Calculated properties

Compound; Symmetry; Functional; Result
tetragonal GeTe4Tl2Zn; I-42m; r2SCAN+rVV10; cell volume (Z = 2) 486.9 Å³
SnPbS2; Pm; LDA; "cell volume (Z = 1) 94.04 Å³; volume per atom 23.51 Å³"
Sc2GeP; Cmcm; r2SCAN; "cell volume 304.8 Å³; number of formula units Z 4"
orthorhombic GeSn; Pmma; MS0; "cell volume 115.3 Å³; number of formula units Z 2; volume per atom 28.81 Å³"